Simulation summary

Fe₃Co₄NiB₄ [Cmm2, orthorhombic], silver-on-iron substitution (Ag_Fe) (next to 4 B, 8 Co, 1 Fe and 2 Ni), 1 out of 9 by PBEsol → density of states within about 0.4 eV of the Fermi level 0.890 states/eV per atom, spin polarisation near the Fermi level -34.90 %, net spin moment of the cell 25.05 μB, largest spin moment on one atom 1.996 μB